K<sub>2</sub>CdF<sub>2</sub>Cl<sub>2</sub> (space group P4/mmm) | PET-MAD-S 1.6+D3(BJ) (machine-learned potential) | unit cell volume: 176.0 Å³ | number of formula units Z: 1
ordered ZnGa<sub>0.5</sub>Al<sub>0.5</sub> (space group R-3m) | r²SCAN+rVV10 | cell volume (hexagonal axes): 184.3 Å³ | number of atoms in the cell: 12
SrMgCu (space group P4/nmm) | PET-OMAD-S (machine-learned potential) | cell volume V: 151.6 Å³ | number of formula units Z: 2
EuMgPd (space group Pnma) | GGA-PBE | conventional cell volume (12 atoms): 284.5 Å³ | volume per atom: 23.71 Å³
Zr<sub>3</sub>Ga (space group P6<sub>3</sub>/mmc) | DFT-LDA | cell volume (8 atoms): 155.2 Å³
MgHg<sub>2</sub>S<sub>3</sub> (space group Cmc2<sub>1</sub>) | SevenNet-0 (machine-learned potential) | volume of the unit cell (Z = 4): 618.7 Å³
Pd3Cu2AuIn6 (space group R-3) | DFT-LDA | unit cell volume (hexagonal axes, 36 atoms): 698.1 Å³
CrReO6 (space group P4mm) | r²SCAN+rVV10 | volume of the conventional unit cell: 104.3 Å³ | number of atoms in the cell: 8 | volume per atom: 13.04 Å³
InGa2 (space group I4/mmm) | r2SCAN meta-GGA | conventional cell volume: 124.5 Å³ | number of atoms in the cell: 6
KTl2InF4 (space group Pm) | GGA-PBEsol | unit cell volume (Z = 1): 163.7 Å³
Cs<sub>2</sub>WF<sub>6</sub> (space group C2/m) | GGA-PBE | conventional cell volume: 370.3 Å³ | number of atoms in the cell: 18
ordered GeS<sub>1.5</sub>Se<sub>0.5</sub> (space group Pm) | rVV10 | unit cell volume: 127.5 Å³ | number of atoms in the cell: 6 | volume per atom: 21.25 Å³